[r2SCAN meta-GGA] CuCr3V2S8 (Cm, #8): magnetic moment = 0.00 μB per formula unit
[r2SCAN meta-GGA] Rb4SrCd4O7 (C2/c, #15): magnetic moment = 0.00 μB per formula unit
[r2SCAN+rVV10] Ra3Ir4Sn4 (I-43m, #217): magnetic moment = 0.00 μB per formula unit
[r2SCAN+rVV10] La2NiIrC4 (Pmm2, #25): magnetic moment = 0.00 μB per formula unit
[r2SCAN+U] SrTi3O4 (Cmcm, #63): magnetic moment = 0.03 μB per formula unit
[r2SCAN+rVV10] CaGa2S4 (Cccm): magnetic moment = 0.00 μB per formula unit
[DFT (PBE)] Rb2PtTe2 (Immm, #71): magnetic moment = 0.00 μB per formula unit
[r2SCAN+rVV10] TlBi2O4Br (P4/nmm, #129) (remark: the magnetic order is undecided): magnetic moment = 0.06 μB per formula unit